Computed values

Compound; Space group; Functional; Remark; Result
Co2CrCl6; Pnnm; r²SCAN+U+rVV10; -; magnetic moment 0.00 μB per formula unit
MgFeIrSn; F-43m; rSCAN; another spin order may be lower; net moment 2.32 μB/formula unit
double perovskite strontium copper tellurate; -; LAK; other calculations of this phase find no net moment; magnetic moment per formula unit 1.00 μB
Cd15PbGe8Si8P32; P-4; r²SCANh; -; total magnetic moment 0.00 μB/formula unit
SnGeO3; R-3; DFT (r2SCAN); -; magnetic moment 0.00 μB/formula unit
DyPt2Si2; P4/nmm; DFT (r2SCAN); 4f moments left out; magnetic moment per formula unit 0.00 μB
LaFe3O6; P3m1; hybrid DFT (HSE06); not the ground state; net magnetic moment 15.0 μB per formula unit
CsOs2O6; Fd-3m; optB88-vdW; -; net magnetic moment 0.00 μB/formula unit
Pr4Pt3Te; Cmcm; DFT (r2SCAN); 4f moments left out; total magnetic moment 0.00 μB per formula unit
LiCuAl2Se4; I-4; r²SCAN+rVV10; -; total spin moment 0.00 μB/formula unit
BaCaSn2; Cmcm; DFT (r2SCAN); -; total magnetic moment per formula unit 0.00 μB
Sr3Cu2FeO9; P-3m1; DFT (r2SCAN); -; total spin moment per formula unit 0.00 μB
HfZr2O6; P2_1/c; hybrid DFT (HSE06); -; net moment per formula unit 0.00 μB
Ba2ZnTeO6; Fm-3m; r²SCAN+rVV10; -; total spin moment 0.00 μB/formula unit
MnPt7; Cmmm; vdW-DF2; another spin order may be lower; total magnetic moment per formula unit 4.45 μB
ThOBr; P4/nmm; r²SCAN+rVV10; -; magnetic moment per formula unit 0.8 μB